Q: What does r²SCAN give for La2O8S2Ta3 (Pnnm)?
A: The phonon entropy at 50 K is 26 J/(mol K), the phonon entropy at 100 K is 93 J/(mol K), the phonon entropy at 200 K is 231 J/(mol K), the phonon entropy at 298 K is 340 J/(mol K), the phonon entropy at 600 K is 572 J/(mol K) and the phonon entropy at 1000 K is 754 J/(mol K).

Task: estimate the r²SCAN+rVV10 result for Er2MgSe4 spinel.
Answer: phonon entropy at 50 K 37.1 J/(mol K), phonon entropy at 100 K 102.2 J/(mol K), phonon entropy at 200 K 200.9 J/(mol K), phonon entropy at 298 K 265.3 J/(mol K), phonon entropy at 600 K 385.0 J/(mol K) and phonon entropy at 1000 K 473.2 J/(mol K)

Task: estimate the r²SCAN result for PbS3Zr (Pnma).
Answer: phonon entropy at 50 K 29.5 J/(mol K), phonon entropy at 100 K 67.5 J/(mol K), phonon entropy at 200 K 131.0 J/(mol K), phonon entropy at 298 K 175.0 J/(mol K), phonon entropy at 600 K 259.0 J/(mol K) and phonon entropy at 1000 K 322.0 J/(mol K)

Q: What does r²SCAN+U give for A-site-ordered perovskite CaCu3Mn4O12?
A: The phonon entropy at 50 K is 8 J/(mol K), the phonon entropy at 100 K is 54 J/(mol K), the phonon entropy at 200 K is 190 J/(mol K), the phonon entropy at 298 K is 322 J/(mol K), the phonon entropy at 600 K is 616 J/(mol K) and the phonon entropy at 1000 K is 858 J/(mol K).

Q: What does r²SCAN give for LaOPZn (R-3m)?
A: The phonon entropy at 50 K is 9.2 J/(mol K), the phonon entropy at 100 K is 34.0 J/(mol K), the phonon entropy at 200 K is 79.6 J/(mol K), the phonon entropy at 298 K is 113.6 J/(mol K), the phonon entropy at 600 K is 179.2 J/(mol K) and the phonon entropy at 1000 K is 229.2 J/(mol K).

Task: estimate the r²SCAN result for Ba2LaO6Ru (C2/m).
Answer: phonon entropy at 50 K 31 J/(mol K), phonon entropy at 100 K 90 J/(mol K), phonon entropy at 200 K 193 J/(mol K), phonon entropy at 298 K 271 J/(mol K), phonon entropy at 600 K 429 J/(mol K) and phonon entropy at 1000 K 553 J/(mol K)

Q: What does r²SCAN give for β-cadmium uranate (CdUO4)?
A: The phonon entropy at 50 K is 14.4 J/(mol K), the phonon entropy at 100 K is 44.4 J/(mol K), the phonon entropy at 200 K is 101.4 J/(mol K), the phonon entropy at 298 K is 146.4 J/(mol K), the phonon entropy at 600 K is 239.4 J/(mol K) and the phonon entropy at 1000 K is 313.2 J/(mol K).

Q: What does r²SCAN give for ScPtAl (Pnma)?
A: The phonon entropy at 50 K is 9.9 J/(mol K), the phonon entropy at 100 K is 31.2 J/(mol K), the phonon entropy at 200 K is 68.4 J/(mol K), the phonon entropy at 298 K is 94.8 J/(mol K), the phonon entropy at 600 K is 144.6 J/(mol K) and the phonon entropy at 1000 K is 182.4 J/(mol K).

Q: What does r²SCAN+U give for double perovskite CoO6Sr2U?
A: The phonon entropy at 50 K is 19 J/(mol K), the phonon entropy at 100 K is 69 J/(mol K), the phonon entropy at 200 K is 168 J/(mol K), the phonon entropy at 298 K is 246 J/(mol K), the phonon entropy at 600 K is 403 J/(mol K) and the phonon entropy at 1000 K is 527 J/(mol K).

Q: What does r²SCAN give for Ba3H12Ir2 (P-3m1)?
A: The phonon entropy at 50 K is 54 J/(mol K), the phonon entropy at 100 K is 122 J/(mol K), the phonon entropy at 200 K is 214 J/(mol K), the phonon entropy at 298 K is 286 J/(mol K), the phonon entropy at 600 K is 462 J/(mol K) and the phonon entropy at 1000 K is 632 J/(mol K).

Task: estimate the r²SCAN result for Na2Mg2P3O9N (P213).
Answer: phonon entropy at 50 K 15 J/(mol K), phonon entropy at 100 K 63 J/(mol K), phonon entropy at 200 K 173 J/(mol K), phonon entropy at 298 K 272 J/(mol K), phonon entropy at 600 K 502 J/(mol K) and phonon entropy at 1000 K 699 J/(mol K)

Q: What does r²SCAN give for Ba2Bi2O5 (P2_1/c)?
A: The phonon entropy at 50 K is 42.3 J/(mol K), the phonon entropy at 100 K is 108.9 J/(mol K), the phonon entropy at 200 K is 213.3 J/(mol K), the phonon entropy at 298 K is 288.0 J/(mol K), the phonon entropy at 600 K is 433.8 J/(mol K) and the phonon entropy at 1000 K is 545.4 J/(mol K).

Task: estimate the r²SCAN+rVV10 result for Bi2OSr4 (I4mm).
Answer: phonon entropy at 50 K 54.6 J/(mol K), phonon entropy at 100 K 133.7 J/(mol K), phonon entropy at 200 K 237.3 J/(mol K), phonon entropy at 298 K 303.1 J/(mol K), phonon entropy at 600 K 422.8 J/(mol K) and phonon entropy at 1000 K 511.0 J/(mol K)

Q: What does r²SCAN give for ordered Hg0.5Zn0.5S (Pmc2_1)?
A: The phonon entropy at 50 K is 14.6 J/(mol K), the phonon entropy at 100 K is 30.6 J/(mol K), the phonon entropy at 200 K is 55.8 J/(mol K), the phonon entropy at 298 K is 73.6 J/(mol K), the phonon entropy at 600 K is 107.0 J/(mol K) and the phonon entropy at 1000 K is 132.0 J/(mol K).

Task: estimate the r²SCAN result for MnCrVS4 (Cm).
Answer: phonon entropy at 50 K 9.1 J/(mol K), phonon entropy at 100 K 42.7 J/(mol K), phonon entropy at 200 K 119.0 J/(mol K), phonon entropy at 298 K 177.8 J/(mol K), phonon entropy at 600 K 292.6 J/(mol K) and phonon entropy at 1000 K 380.1 J/(mol K)

Q: What does r²SCAN+rVV10 give for CaLaPS (R3m)?
A: The phonon entropy at 50 K is 9.6 J/(mol K), the phonon entropy at 100 K is 37.6 J/(mol K), the phonon entropy at 200 K is 88.8 J/(mol K), the phonon entropy at 298 K is 124.8 J/(mol K), the phonon entropy at 600 K is 192.0 J/(mol K) and the phonon entropy at 1000 K is 242.4 J/(mol K).

Q: What does r²SCAN+U give for NiTeO4 (P21/c)?
A: The phonon entropy at 50 K is 3.6 J/(mol K), the phonon entropy at 100 K is 19.8 J/(mol K), the phonon entropy at 200 K is 62.4 J/(mol K), the phonon entropy at 298 K is 100.8 J/(mol K), the phonon entropy at 600 K is 188.4 J/(mol K) and the phonon entropy at 1000 K is 260.4 J/(mol K).

Q: What does r²SCAN give for F2KNO (Pnma)?
A: The phonon entropy at 50 K is 18.0 J/(mol K), the phonon entropy at 100 K is 52.5 J/(mol K), the phonon entropy at 200 K is 109.0 J/(mol K), the phonon entropy at 298 K is 149.0 J/(mol K), the phonon entropy at 600 K is 226.5 J/(mol K) and the phonon entropy at 1000 K is 286.0 J/(mol K).

Q: What does r²SCAN give for ordered CoGa0.2Al0.8 (P4/mmm)?
A: The phonon entropy at 50 K is 1.2 J/(mol K), the phonon entropy at 100 K is 8.2 J/(mol K), the phonon entropy at 200 K is 27.8 J/(mol K), the phonon entropy at 298 K is 43.8 J/(mol K), the phonon entropy at 600 K is 76.2 J/(mol K) and the phonon entropy at 1000 K is 101.0 J/(mol K).

Q: What does r²SCAN+rVV10 give for cesium sulfide (Cs2S) (Pnma)?
A: The phonon entropy at 50 K is 39.3 J/(mol K), the phonon entropy at 100 K is 78.9 J/(mol K), the phonon entropy at 200 K is 126.6 J/(mol K), the phonon entropy at 298 K is 155.4 J/(mol K), the phonon entropy at 600 K is 207.3 J/(mol K) and the phonon entropy at 1000 K is 245.4 J/(mol K).

Q: What does r²SCAN+U give for AlO4VZn (Imma)?
A: The phonon entropy at 50 K is 3.5 J/(mol K), the phonon entropy at 100 K is 18.2 J/(mol K), the phonon entropy at 200 K is 61.6 J/(mol K), the phonon entropy at 298 K is 105.0 J/(mol K), the phonon entropy at 600 K is 206.5 J/(mol K) and the phonon entropy at 1000 K is 290.5 J/(mol K).

Q: What does r²SCAN+U+rVV10 give for Br3CsV (P6_3/mmc)?
A: The phonon entropy at 50 K is 45.0 J/(mol K), the phonon entropy at 100 K is 101.5 J/(mol K), the phonon entropy at 200 K is 176.5 J/(mol K), the phonon entropy at 298 K is 224.0 J/(mol K), the phonon entropy at 600 K is 309.5 J/(mol K) and the phonon entropy at 1000 K is 373.0 J/(mol K).

Q: What does r²SCAN give for BiCuO3 (P2_1/c)?
A: The phonon entropy at 50 K is 13.5 J/(mol K), the phonon entropy at 100 K is 37.0 J/(mol K), the phonon entropy at 200 K is 80.5 J/(mol K), the phonon entropy at 298 K is 116.5 J/(mol K), the phonon entropy at 600 K is 193.0 J/(mol K) and the phonon entropy at 1000 K is 254.0 J/(mol K).

Task: estimate the r²SCAN+rVV10 result for Ca2Se4SnSr (P2/m).
Answer: phonon entropy at 50 K 43.2 J/(mol K), phonon entropy at 100 K 124.8 J/(mol K), phonon entropy at 200 K 242.4 J/(mol K), phonon entropy at 298 K 318.4 J/(mol K), phonon entropy at 600 K 455.2 J/(mol K) and phonon entropy at 1000 K 556.0 J/(mol K)

Q: What does r²SCAN give for ScFeSi (Pnma)?
A: The phonon entropy at 50 K is 3.0 J/(mol K), the phonon entropy at 100 K is 16.8 J/(mol K), the phonon entropy at 200 K is 48.9 J/(mol K), the phonon entropy at 298 K is 73.8 J/(mol K), the phonon entropy at 600 K is 123.0 J/(mol K) and the phonon entropy at 1000 K is 160.5 J/(mol K).

Q: What does r²SCAN give for Au2Lu (I4/mmm)?
A: The phonon entropy at 50 K is 26.7 J/(mol K), the phonon entropy at 100 K is 65.4 J/(mol K), the phonon entropy at 200 K is 113.1 J/(mol K), the phonon entropy at 298 K is 142.2 J/(mol K), the phonon entropy at 600 K is 194.1 J/(mol K) and the phonon entropy at 1000 K is 232.2 J/(mol K).

Q: What does r²SCAN give for NaCa2Al2(PO4)2(OH)F4·2H2O (P2_1/m)?
A: The phonon entropy at 50 K is 16 J/(mol K), the phonon entropy at 100 K is 76 J/(mol K), the phonon entropy at 200 K is 235 J/(mol K), the phonon entropy at 298 K is 378 J/(mol K), the phonon entropy at 600 K is 713 J/(mol K) and the phonon entropy at 1000 K is 1007 J/(mol K).

Q: What does r²SCAN+rVV10 give for AsCrS3 (Pnma)?
A: The phonon entropy at 50 K is 12.0 J/(mol K), the phonon entropy at 100 K is 38.5 J/(mol K), the phonon entropy at 200 K is 92.5 J/(mol K), the phonon entropy at 298 K is 134.0 J/(mol K), the phonon entropy at 600 K is 216.0 J/(mol K) and the phonon entropy at 1000 K is 278.5 J/(mol K).

Q: What does r²SCAN give for N2Sc3 (P-3m1)?
A: The phonon entropy at 50 K is 2.0 J/(mol K), the phonon entropy at 100 K is 13.5 J/(mol K), the phonon entropy at 200 K is 51.0 J/(mol K), the phonon entropy at 298 K is 86.5 J/(mol K), the phonon entropy at 600 K is 163.0 J/(mol K) and the phonon entropy at 1000 K is 224.0 J/(mol K).

Task: estimate the r²SCAN result for B4UW (Cmmm).
Answer: phonon entropy at 50 K 5.4 J/(mol K), phonon entropy at 100 K 24.0 J/(mol K), phonon entropy at 200 K 61.2 J/(mol K), phonon entropy at 298 K 96.0 J/(mol K), phonon entropy at 600 K 179.4 J/(mol K) and phonon entropy at 1000 K 250.2 J/(mol K)

Task: estimate the r²SCAN result for ordered Sn0.25Ge0.25Si0.5 (I-42d).
Answer: phonon entropy at 50 K 2.9 J/(mol K), phonon entropy at 100 K 8.7 J/(mol K), phonon entropy at 200 K 19.4 J/(mol K), phonon entropy at 298 K 27.6 J/(mol K), phonon entropy at 600 K 43.9 J/(mol K) and phonon entropy at 1000 K 56.3 J/(mol K)

Q: What does r²SCAN give for AlMgO5P (P2_1/c)?
A: The phonon entropy at 50 K is 4.8 J/(mol K), the phonon entropy at 100 K is 22.4 J/(mol K), the phonon entropy at 200 K is 68.0 J/(mol K), the phonon entropy at 298 K is 112.0 J/(mol K), the phonon entropy at 600 K is 216.8 J/(mol K) and the phonon entropy at 1000 K is 308.8 J/(mol K).